First-principles data

r2SCAN meta-GGA run on RhPd4Cu5 (space group P4/mmm) finished: cell volume V = 131.5 Å³, number of atoms in the cell = 10
r2SCAN meta-GGA run on Ga2GeSe (space group #122) finished: cell volume = 380.1 Å³, number of atoms in the cell = 16
r2SCAN meta-GGA run on PbSbNO2 (space group #46) finished: unit cell volume (Z = 4) = 268.2 Å³
r2SCAN meta-GGA run on Ga7As4Sb3 (space group #146) finished: volume of the conventional unit cell (hexagonal axes, Z = 3) = 1059 Å³
SevenNet-l3i5 (machine-learned potential) run on Ni4Mn3Al (space group #229) finished: volume of the conventional unit cell (Z = 2) = 196.1 Å³
PBEsol+D3(BJ) run on CuPt-ordered In2PAs finished: cell volume (hexagonal axes) = 310.4 Å³, number of formula units Z = 3, volume per atom = 25.87 Å³
DFT (PBEsol) run on YIrGa5 (space group #123) finished: unit-cell volume (Z = 1) = 124.5 Å³, volume per atom = 17.79 Å³
r2SCAN meta-GGA run on Sc2MgGa2 (space group #127) finished: unit cell volume (Z = 2) = 198.8 Å³
RPBE run on wolframite-type magnesium molybdate finished: volume of the unit cell (Z = 2) = 139.7 Å³, volume per atom = 11.64 Å³
DFT (PBEsol) run on TlO3Cl (space group #160) finished: unit-cell volume (hexagonal axes) = 252.2 Å³, number of formula units Z = 3, volume per atom = 16.81 Å³
DFT (PBEsol) run on manganese nickel nitride (space group #123) finished: conventional cell volume (Z = 1) = 50.83 Å³
PET-OMat-S (machine-learned potential) run on Mo2As2O (space group #166) (remark: doubtful: it relaxed to a cell whose proportions differ from the given one's by over 8%) finished: volume of the unit cell (hexagonal axes) = 350.7 Å³, number of formula units Z = 3
r2SCAN meta-GGA run on Mg6Zn5In2Sb2O18F2 (space group I-4) finished: unit cell volume = 1597 Å³, number of formula units Z = 4
PET-OMat-S (machine-learned potential) run on CsRbSnCl6 (space group #216) finished: unit-cell volume (Z = 4) = 1195 Å³
r²SCAN+rVV10 run on La2SnSb (space group #166) finished: unit cell volume (hexagonal axes, Z = 3) = 419.2 Å³, volume per atom = 34.93 Å³
PET-MAD-S 1.6 (machine-learned potential) run on Ta4Pt (space group P-1) finished: unit-cell volume (5 atoms) = 86.92 Å³, volume per atom = 17.38 Å³
r2SCAN meta-GGA run on calcium diamide (space group #141) finished: unit cell volume = 273.3 Å³, number of atoms in the cell = 28
DFT (PBEsol) run on TiGeSi (space group #15) finished: unit cell volume = 175.7 Å³, number of atoms in the cell = 12
OFR2 run on Ti2MoNi (space group #123) finished: volume of the conventional unit cell = 57.58 Å³, number of formula units Z = 1
r2SCAN meta-GGA run on ThFe2 (space group Fd-3m) (remark: doubtful) finished: unit cell volume (Z = 8) = 418.0 Å³
DFT-LDA run on wurtzite zinc monosulfide (space group #186) finished: cell volume = 75.87 Å³, number of formula units Z = 2
DFT-LDA run on Li2PtAl (space group #216) finished: unit cell volume = 209.8 Å³, number of atoms in the cell = 16, volume per atom = 13.11 Å³
r²SCAN+rVV10 run on MgInAlS4 (space group #82) finished: volume of the unit cell = 330.8 Å³, number of atoms in the cell = 14
rVV10 run on SnSb4Te7 (space group P-3m1) finished: conventional cell volume = 408.4 Å³, number of formula units Z = 1, volume per atom = 34.03 Å³